First-principles data

Crystal, Space group, Case, Method, Median speed of the phonons responsible for heat conduction along the hardest heat-flow direction [km s⁻¹], τ_median of heat carriers along the axis of smallest κ [ps]
PdAuF6, P-1, at 300 K, r2SCAN+rVV10, 1.3, 5.3